| Formula | Space group | Theory | Remark | Result |
|---|---|---|---|---|
| orthorhombic Ga2GeO5 | Pmmn | r2SCAN+U | - | net moment per formula unit 0.00 μB |
| MnAu3Te4 | P-43m | r2SCAN+rVV10 | - | total spin moment 0.00 μB per formula unit |
| Cu3AsO3 | R3c | r2SCAN+U | - | net magnetic moment 0.00 μB/formula unit |
| Tl3Cu2ZnF9 | P-3m1 | DFT-r2SCAN | - | net magnetic moment per f.u. 2.00 Bohr magnetons |
| orthorhombic Rb2WO(O2)F4 | Cmc2_1 | r2SCAN+rVV10 | - | net moment per formula unit 0.00 μB |
| triclinic Rb2Se2O5 (rubidium diselenite) | P1 | DFT-r2SCAN | - | total spin moment 0.00 μB per formula unit |
| rhombohedral NiIn2SnO6 | R3 | HSE12 | other calculations of this phase find no net moment | net moment per formula unit 2.0 μB |
| TlAgTe | Pnma | r2SCAN+rVV10 | - | magnetic moment 0.00 μB per formula unit |
| orthorhombic TbRu2GeC | Cmcm | DFT-PBEsol | another spin order may be lower | total spin moment per formula unit 6.04 μB |
| SnI2 | Pnma | r2SCAN+rVV10 | - | magnetic moment per formula unit 0.00 μB |
| monoclinic Rb3BiO4 | P2/c | DFT-PBE | - | magnetic moment 0.00 μB per formula unit |
| tetragonal Ir2ZrIn | I4/mmm | DFT-r2SCAN | - | total spin moment 0.00 μB per formula unit |
| monoclinic MnBO3 | P2_1/c | r2SCAN+U | - | total spin moment per formula unit 4.0 μB |
| CrNb5O6 | P4/mmm | DFT-r2SCAN | - | total spin moment 0.00 μB per formula unit |
| monoclinic LiTiSi2O6 | C2/c | HSE12 | - | magnetic moment per formula unit 1.0 μB |
| tetragonal CrCu4 | I4/m | EV93 | another spin order may be lower | total magnetic moment 3.41 μB per formula unit |
| trigonal RuInAs2 | P-3m1 | r2SCAN+rVV10 | - | magnetic moment 0.00 μB per formula unit |
| rhombohedral TiSiCSn | R3m | DFT-r2SCAN | another spin order may be lower | magnetic moment 1.82 μB/formula unit |
| tetragonal CaLaGaSiN4 | I-4 | DFT-HSE06 | - | total spin moment 0.00 μB/formula unit |
| hexagonal KErS2 | P6_3/mmc | DFT-r2SCAN | another spin order may be lower | net magnetic moment per f.u. 3.0 Bohr magnetons |
| MgTaO3(OH) | Pm | DFT-r2SCAN | - | magnetic moment 0.00 μB per formula unit |
| scheelite-type yttrium vanadate | I4_1/a | DFT-r2SCAN | - | total moment μ_tot 0.00 μB per formula unit |
| tetragonal Li5AuO4 | I-4 | r2SCANh | - | net moment 0.00 μB/formula unit |
| tetragonal Li3Ni2Sb2 | I-42d | DFT-r2SCAN | - | magnetic moment 0.00 μB/formula unit |
| SrRh2As2 | I4/mmm | r2SCAN+rVV10 | - | magnetic moment per formula unit 0.00 μB |
| tetragonal Sr3CrRh2O9 | P4/mmm | DFT-r2SCAN | the magnetic order is undecided | net magnetic moment per f.u. 0.43 Bohr magnetons |
| monoclinic TiMn2Te6 | C2/m | rev-vdW-DF2 | - | total magnetic moment 4.85 μB/formula unit |
| tetragonal La2RuAlO6 | P4/mmm | r2SCAN+rVV10 | doubtful; another spin order may be lower | net moment per formula unit 1.00 μB |
| tetragonal Mg3B2N4 | P4_2/mcm | DFT-r2SCAN | - | total spin moment per formula unit 0.00 μB |
| CuAl4BSe8 | F-43m | DFT-r2SCAN | - | total moment μ_tot 0.00 μB per formula unit |
| ZrClF | R-3m | HSE06+D3 | - | total moment μ_tot 0.00 μB per formula unit |
| trigonal TiWSn2 | P3m1 | DFT-r2SCAN | - | total magnetic moment per formula unit 0.00 μB |